{"compound": "hexagonal ZrWGe2", "space_group": "No. 187", "method": "DFT (r2SCAN)", "cell volume V [Å³]": 74.01, "number of atoms in the cell": 4}